Simulation summary

r²SCAN+rVV10 shifted to the HSE06 gap gives orthorhombic ordered Cd₀.₅Zn₀.₅Se (Pmn2₁, orthorhombic) a computed onset above band gap of 0.14 eV, an onset of direct absorption at 10 per μm of 3.42 eV, a direct absorption at 589 nm of 2.6 per μm and an efficiency of an ideal solar cell 0.5 μm thick by direct absorption of 22.3 %.

r²SCAN+rVV10 shifted to the HSE06 gap predicts that trigonal ordered BiSeI₀.₅Cl₀.₅ (P3m1, trigonal) has a computed onset above band gap of 0.18 eV, an onset of direct absorption at 10 per μm of 2.57 eV, a direct absorption at 589 nm of 1.6 per μm and an efficiency of an ideal solar cell 0.5 μm thick by direct absorption of 22.2 %.

r²SCAN+rVV10 shifted to the HSE06 gap gives Tl2CdSiS4 (I-42m) a computed onset above band gap of 0.87 eV, an onset of direct absorption at 10 per μm of 2.79 eV, a direct absorption at 589 nm of 0.049 per μm and an efficiency of an ideal solar cell 0.5 μm thick by direct absorption of 8.8 %.

r²SCAN+U shifted to the HSE06 gap predicts that monoclinic Ba₈Mn₈O₂₁ (Pm, monoclinic) has a computed onset above band gap of 0.14 eV, an onset of direct absorption at 10 per μm of 3.08 eV, a direct absorption at 589 nm of 0.00 per μm and an efficiency of an ideal solar cell 0.5 μm thick by direct absorption of 9.2 %.

r²SCAN+U shifted to the HSE06 gap gives monoclinic Ag₂CuFeO₄ (P2/m, monoclinic) a computed onset above band gap of 0.10 eV, an onset of direct absorption at 10 per μm of 1.68 eV, a direct absorption at 589 nm of 38 per μm and an efficiency of an ideal solar cell 0.5 μm thick by direct absorption of 29.6 %.

r²SCAN+rVV10 shifted to the HSE06 gap gives tetragonal NH₄AuWSe₄ (I4̄, tetragonal) a computed onset above band gap of 0.40 eV, an onset of direct absorption at 10 per μm of 2.10 eV, a direct absorption at 589 nm of 13 per μm and an efficiency of an ideal solar cell 0.5 μm thick by direct absorption of 16.1 %.

r²SCAN shifted to the HSE06 gap gives monoclinic K₂Ru₃O₈ (C2/m, monoclinic) a computed onset above band gap of 0.05 eV, an onset of direct absorption at 10 per μm of 1.47 eV, a direct absorption at 589 nm of 23 per μm and an efficiency of an ideal solar cell 0.5 μm thick by direct absorption of 30.9 %.

r²SCAN shifted to the HSE06 gap predicts that orthorhombic Hf₂ZrN₄ (Cmcm, orthorhombic) has a computed onset above band gap of 0.81 eV, an onset of direct absorption at 10 per μm of 1.93 eV, a direct absorption at 589 nm of 19 per μm and an efficiency of an ideal solar cell 0.5 μm thick by direct absorption of 12.9 %.

r²SCAN shifted to the HSE06 gap gives orthorhombic Mg₆Sn₂Ge (Immm, orthorhombic) a computed onset above band gap of 1.19 eV, an onset of direct absorption at 10 per μm of 2.10 eV, a direct absorption at 589 nm of 11 per μm and an efficiency of an ideal solar cell 0.5 μm thick by direct absorption of 4.1 %.

r²SCAN+rVV10 shifted to the HSE06 gap predicts that monoclinic NaBa₂AcSe₄ (P2/m, monoclinic) has a computed onset above band gap of 0.62 eV, an onset of direct absorption at 10 per μm of 3.26 eV, a direct absorption at 589 nm of 0.00 per μm and an efficiency of an ideal solar cell 0.5 μm thick by direct absorption of 7.0 %.

r²SCAN+U+rVV10 shifted to the HSE06 gap predicts that triclinic NaIn₂TiBr₆ (P1̄, triclinic) has a computed onset above band gap of 0.16 eV, an onset of direct absorption at 10 per μm of 3.94 eV, a direct absorption at 589 nm of 0.00 per μm and an efficiency of an ideal solar cell 0.5 μm thick by direct absorption of 9.9 %.

r²SCAN+rVV10 shifted to the HSE06 gap predicts that tetragonal RaLa₂ZnS₅ (I4/mcm, tetragonal) has a computed onset above band gap of 0.83 eV, an onset of direct absorption at 10 per μm of 3.58 eV, a direct absorption at 589 nm of 0.00 per μm and an efficiency of an ideal solar cell 0.5 μm thick by direct absorption of 4.8 %.